First-principles data

| Crystal | Space group | System | Method | Energy of the first inflection in the oxygen K-edge XANES in the full core-hole (FCH) approximation [eV] | Energy of the first absorption maximum at the oxygen K edge in the full-core-hole (FCH) approximation [eV] | Absorption cross-section at the first O K-edge peak with a full core hole [Mb] | O K-edge XANES main peak position with a full core hole [eV] |
|---|---|---|---|---|---|---|---|
| ScRuNOF$_6$ | Aea2 | element: O, hole: whole | r2SCAN, with a whole hole | 533.3 | 533.7 | 4.107 | 533.7 |